r2SCANh gives MgTiN₂ (magnesium titanium nitride) (space group R3̄m) a unit cell volume (hexagonal axes) of 116.4 Å³ and a number of formula units Z of 3.
EAM (force field) predicts that intermetallic TiAl₃Cu (space group Cm) has a cell volume V (Z = 2) of 160.6 Å³.
PBEsol gives LiTaS₃ (lithium tantalum sulfide) (space group R3c) a unit cell volume (hexagonal axes) of 558.6 Å³ and a number of atoms in the cell of 30.
r²SCAN gives FeB-type TiSi (space group Pnma) a conventional cell volume (8 atoms) of 118.1 Å³.
PBEsol predicts that Na₂AgP (sodium silver phosphide) (space group Cmcm) has a volume of the conventional unit cell (Z = 4) of 338.7 Å³ and a volume per atom of 21.17 Å³.
HSE06 predicts that In₄AlP₃SbAs (space group P1) has a unit cell volume of 266.9 Å³ and a number of formula units Z of 1.
r²SCAN predicts that TiW3 (space group P4/nmm) has a unit-cell volume of 128.7 Å³ and a number of atoms in the cell of 8.
r²SCAN predicts that La₂Ni₈Sb (lanthanum nickel antimonide) (space group Amm2) has a cell volume (Z = 2) of 347.2 Å³.
CHGNet 0.3.0 (machine-learned potential) gives CuAg₂Ni₃O₆ (copper silver nickel oxide) (space group C2/m) a volume of the unit cell of 281.0 Å³, a number of formula units Z of 2 and a volume per atom of 11.71 Å³.
r2SCAN+rVV10 predicts that LaOS (space group C2/m) has a unit cell volume of 229.2 Å³, a number of atoms in the cell of 12 and a volume per atom of 19.10 Å³.
vdW-DF predicts that HfV2Si6 (space group C222) has a volume of the conventional unit cell (18 atoms) of 262.8 Å³.
r²SCAN predicts that NaFeSe₂ (sodium iron selenide) (space group Pna2₁) has a unit-cell volume of 423.4 Å³ and a number of atoms in the cell of 16.